{"formula": "GeBi2SeTe3", "sg": "R3m", "xc": "rev-vdW-DF2", "cell volume V (hexagonal axes) [Å³]": 655.4, "number of formula units Z": 3, "volume per atom [Å³]": 31.21}
{"formula": "rhombohedral ordered Ga0.2Sc0.8N", "sg": "R-3m", "xc": "PET-OMAD-S (machine-learned potential)", "cell volume (hexagonal axes) [Å³]": 323.5, "number of atoms in the cell": 30}
{"formula": "orthorhombic ZrCoH3 (zirconium cobalt hydride)", "sg": "Cmcm", "xc": "GGA-PBE", "unit cell volume (Z = 4) [Å³]": 158.8}
{"formula": "zinc blende ZnTe", "xc": "PET-OMat-S+D3(BJ) (machine-learned potential)", "volume of the conventional unit cell (8 atoms) [Å³]": 225.6, "volume per atom [Å³]": 28.20}